formula; space group; theory; result
3R-molybdenum disulphide; -; PET-OMat-S+D3(BJ) (machine-learned potential); "unit cell volume (hexagonal axes) 157.1 Å³; number of atoms in the cell 9"
CaMgSrZn; #216; DFT-r2SCAN; "unit cell volume 485.3 Å³; number of formula units Z 4; volume per atom 30.33 Å³"
InMgRbTe2; #67; vdW-DF3-opt2; "unit cell volume 800.9 Å³; number of formula units Z 4"
Sc2InGaAl2N6; C2; PET-OMat-S (machine-learned potential); "unit cell volume 252.8 Å³; number of atoms in the cell 24; volume per atom 10.53 Å³"
AgCoSe2; #122; DFT (LDA); unit cell volume (Z = 4) 323.4 Å³
C2TaZr; #166; MACE-MPA-0 (machine-learned potential); "unit cell volume (hexagonal axes, 12 atoms) 144.2 Å³; volume per atom 12.01 Å³"
MgBi2; Fd-3m; r²SCAN+rVV10; unit cell volume (24 atoms) 773.0 Å³
RhPSe; P213; SevenNet-l3i5 (machine-learned potential); "unit cell volume 201.7 Å³; number of atoms in the cell 12"